First-principles data

| Formula | Symmetry | System | Theory | Result |
|---|---|---|---|---|
| Ag2GeTeS2 | Imm2 | - | an optimally tuned hybrid with spin-orbit coupling | calculated E_g 1.09 eV |
| FeHf5 | C2/m | - | DFT (PBEsol) | volume per atom 19.3 Å³/atom |
| CuAsTeSe | C2/m | - | r²SCAN+rVV10 | mass per unit volume 5.78 g/cm^3; energy relative to the most stable decomposition products 37 meV atom⁻¹; crystal binding energy relative to isolated atoms 3.18 eV atom⁻¹ |
| ordered InP0.4As0.6 | I-4m2 | (100) face, 8.5 Å thick | DFT (PBEsol) | surface ionisation energy 5.00 eV |
| GaCoF5 | C2/c | - | r²SCAN+U | volume per atom 12.1 Å³/atom |
| CsTh2(PO4)3 | C2/c | (110) surface, ending in O (out of PO) over 2 O, Cs, P (out of PO) and O | DFT (r2SCAN) | surface energy 0.77 J/m² |
| Ti2Ni2Sn | P4/mbm | - | DFT (r2SCAN) | L* (CIELAB colour) 80; CIE a* 3; b* 1; C*_ab 3 |
| PuB12 | Fm-3m | +1% uniaxial strain along [001] | DFT (PBEsol) | density of states N(E) averaged over approximately E_F ± 0.4 eV 0.261 states/eV per atom; spin polarization near the Fermi level 31.15 %; largest atomic spin magnetic moment 3.994 μB; strain-induced change in total energy 1.075 meV atom⁻¹; applied uniaxial stress (σ > 0 for tension) 4.248 GPa |
| Na2LiN3H6 | P42/m | - | DFT (r2SCAN) | average QTAIM charge of Na 0.86 e; average QTAIM charge of Li 0.88 e; average QTAIM charge of N -1.44 e; average QTAIM charge of H 0.29 e |
| ThGeC6 | P63mc | - | DFT (PBEsol) | heat of formation 0.91 eV atom⁻¹ |
| NbTa5Te12 | C2/m | - | r²SCAN+rVV10 | maximum ρλ over the transport axes 94.6 ×10⁻¹⁶ Ω m²; degree of spin polarization of the current -13 % |
| PdRh7 | Fm-3m | - | DFT (r2SCAN) | Fermi-level density of states 1.48 per eV per atom |